[r2SCAN+U + SOC] hexagonal CaNiO3 (P63mc, No. 186), p-type carriers: S at carrier concentration 1e+18 cm⁻³ and T = 300 K = 567 μV K⁻¹, S at carrier concentration 1e+19 cm⁻³ and T = 300 K = 370 μV K⁻¹, S at carrier concentration 1e+20 cm⁻³ and T = 300 K = 183 μV K⁻¹, S at carrier concentration 1e+21 cm⁻³ and T = 300 K = 45 μV K⁻¹